{"formula": "La2GaAl", "sg": "P4/mmm", "xc": "r2SCAN", "intraband plasma frequency [eV]": 3.41, "Fermi-surface rms average of v_F [×10⁵ m/s]": 5.96, "product of electrical resistivity ρ and carrier mean free path λ [×10⁻¹⁶ Ω m²]": 29.4, "lowest plasma frequency ω_p [eV]": 3.24, "ħω_p (max) [eV]": 3.49, "product of bulk resistivity and mean free path (ρ_0λ) along the optimal axis [×10⁻¹⁶ Ω m²]": 28.8}
{"formula": "HfIrAl", "sg": "Cmcm, No. 63", "xc": "r2SCAN", "intraband plasma frequency [eV]": 4.18, "Fermi-surface rms average of v_F [×10⁵ m/s]": 5.19, "product of electrical resistivity ρ and carrier mean free path λ [×10⁻¹⁶ Ω m²]": 16.0, "lowest plasma frequency ω_p [eV]": 3.81, "ħω_p (max) [eV]": 4.58, "product of bulk resistivity and mean free path (ρ_0λ) along the optimal axis [×10⁻¹⁶ Ω m²]": 14.4}
{"formula": "Y3In11", "sg": "Immm", "xc": "r2SCAN", "intraband plasma frequency [eV]": 4.16, "Fermi-surface rms average of v_F [×10⁵ m/s]": 6.23, "product of electrical resistivity ρ and carrier mean free path λ [×10⁻¹⁶ Ω m²]": 19.3, "lowest plasma frequency ω_p [eV]": 3.86, "ħω_p (max) [eV]": 4.58, "product of bulk resistivity and mean free path (ρ_0λ) along the optimal axis [×10⁻¹⁶ Ω m²]": 16.6}
{"formula": "Pd2PtSn4", "sg": "R-3m, No. 166", "xc": "r2SCAN", "intraband plasma frequency [eV]": 6.29, "Fermi-surface rms average of v_F [×10⁵ m/s]": 10.1, "product of electrical resistivity ρ and carrier mean free path λ [×10⁻¹⁶ Ω m²]": 12.9, "lowest plasma frequency ω_p [eV]": 4.80, "ħω_p (max) [eV]": 6.92, "product of bulk resistivity and mean free path (ρ_0λ) along the optimal axis [×10⁻¹⁶ Ω m²]": 10.6}
{"formula": "Y2PdZn", "sg": "P4/mmm, No. 123", "xc": "r2SCAN", "intraband plasma frequency [eV]": 4.42, "Fermi-surface rms average of v_F [×10⁵ m/s]": 5.48, "product of electrical resistivity ρ and carrier mean free path λ [×10⁻¹⁶ Ω m²]": 14.0, "lowest plasma frequency ω_p [eV]": 4.12, "ħω_p (max) [eV]": 4.57, "product of bulk resistivity and mean free path (ρ_0λ) along the optimal axis [×10⁻¹⁶ Ω m²]": 13.2}
{"formula": "ordered Zr0.5Ti1.5Pd", "sg": "P4mm, No. 99", "xc": "r2SCAN", "intraband plasma frequency [eV]": 3.75, "Fermi-surface rms average of v_F [×10⁵ m/s]": 3.51, "product of electrical resistivity ρ and carrier mean free path λ [×10⁻¹⁶ Ω m²]": 13.7, "lowest plasma frequency ω_p [eV]": 2.92, "ħω_p (max) [eV]": 4.10, "product of bulk resistivity and mean free path (ρ_0λ) along the optimal axis [×10⁻¹⁶ Ω m²]": 11.5}
{"formula": "Ir2ZnIn", "sg": "Fm-3m, No. 225", "xc": "r2SCAN", "intraband plasma frequency [eV]": 6.54, "Fermi-surface rms average of v_F [×10⁵ m/s]": 10.1, "product of electrical resistivity ρ and carrier mean free path λ [×10⁻¹⁶ Ω m²]": 11.8}
{"formula": "Sc7Ga2Te2", "sg": "Imm2, No. 44", "xc": "r2SCAN", "intraband plasma frequency [eV]": 1.33, "Fermi-surface rms average of v_F [×10⁵ m/s]": 1.69, "lowest plasma frequency ω_p [eV]": 0.77, "ħω_p (max) [eV]": 1.95}
{"formula": "MgAlB4", "sg": "Immm, No. 71", "xc": "r2SCAN", "intraband plasma frequency [eV]": 6.96, "Fermi-surface rms average of v_F [×10⁵ m/s]": 11.8, "product of electrical resistivity ρ and carrier mean free path λ [×10⁻¹⁶ Ω m²]": 13.0, "lowest plasma frequency ω_p [eV]": 6.69, "ħω_p (max) [eV]": 7.33, "product of bulk resistivity and mean free path (ρ_0λ) along the optimal axis [×10⁻¹⁶ Ω m²]": 12.0}
{"formula": "SrGa3Sn", "sg": "Imm2, No. 44", "xc": "r2SCAN", "intraband plasma frequency [eV]": 5.53, "Fermi-surface rms average of v_F [×10⁵ m/s]": 10.9, "product of electrical resistivity ρ and carrier mean free path λ [×10⁻¹⁶ Ω m²]": 19.4, "lowest plasma frequency ω_p [eV]": 2.08, "ħω_p (max) [eV]": 7.63, "product of bulk resistivity and mean free path (ρ_0λ) along the optimal axis [×10⁻¹⁶ Ω m²]": 11.1}
{"formula": "SrZn2GaGe", "sg": "Imm2, No. 44", "xc": "r2SCAN", "intraband plasma frequency [eV]": 4.48, "Fermi-surface rms average of v_F [×10⁵ m/s]": 8.83, "product of electrical resistivity ρ and carrier mean free path λ [×10⁻¹⁶ Ω m²]": 23.2, "lowest plasma frequency ω_p [eV]": 2.62, "ħω_p (max) [eV]": 5.32, "product of bulk resistivity and mean free path (ρ_0λ) along the optimal axis [×10⁻¹⁶ Ω m²]": 17.1}
{"formula": "Sc2Pd9Pt", "sg": "P4/mmm, No. 123", "xc": "r2SCAN", "intraband plasma frequency [eV]": 3.70, "Fermi-surface rms average of v_F [×10⁵ m/s]": 3.51, "product of electrical resistivity ρ and carrier mean free path λ [×10⁻¹⁶ Ω m²]": 15.6, "lowest plasma frequency ω_p [eV]": 2.40, "ħω_p (max) [eV]": 4.20, "product of bulk resistivity and mean free path (ρ_0λ) along the optimal axis [×10⁻¹⁶ Ω m²]": 12.8}
{"formula": "RhIn6Sb2", "sg": "P-62m, No. 189", "xc": "r²SCAN+rVV10", "intraband plasma frequency [eV]": 4.63, "Fermi-surface rms average of v_F [×10⁵ m/s]": 7.63, "product of electrical resistivity ρ and carrier mean free path λ [×10⁻¹⁶ Ω m²]": 18.2, "lowest plasma frequency ω_p [eV]": 4.52, "ħω_p (max) [eV]": 4.83, "product of bulk resistivity and mean free path (ρ_0λ) along the optimal axis [×10⁻¹⁶ Ω m²]": 16.7}
{"formula": "La2Rh2Cd", "sg": "P4/mbm, No. 127", "xc": "r2SCAN", "intraband plasma frequency [eV]": 2.66, "Fermi-surface rms average of v_F [×10⁵ m/s]": 3.07, "product of electrical resistivity ρ and carrier mean free path λ [×10⁻¹⁶ Ω m²]": 23.8, "lowest plasma frequency ω_p [eV]": 2.42, "ħω_p (max) [eV]": 3.08, "product of bulk resistivity and mean free path (ρ_0λ) along the optimal axis [×10⁻¹⁶ Ω m²]": 18.2}
{"formula": "Y2Sc3S4", "sg": "P-3m1, No. 164", "xc": "r2SCAN", "intraband plasma frequency [eV]": 2.91, "Fermi-surface rms average of v_F [×10⁵ m/s]": 3.20, "product of electrical resistivity ρ and carrier mean free path λ [×10⁻¹⁶ Ω m²]": 20.2, "lowest plasma frequency ω_p [eV]": 2.62, "ħω_p (max) [eV]": 3.42, "product of bulk resistivity and mean free path (ρ_0λ) along the optimal axis [×10⁻¹⁶ Ω m²]": 15.3}
{"formula": "TaIrAu", "sg": "Imm2", "xc": "r2SCAN", "intraband plasma frequency [eV]": 4.61, "Fermi-surface rms average of v_F [×10⁵ m/s]": 5.51, "product of electrical resistivity ρ and carrier mean free path λ [×10⁻¹⁶ Ω m²]": 13.3, "lowest plasma frequency ω_p [eV]": 2.64, "ħω_p (max) [eV]": 5.80, "product of bulk resistivity and mean free path (ρ_0λ) along the optimal axis [×10⁻¹⁶ Ω m²]": 8.18}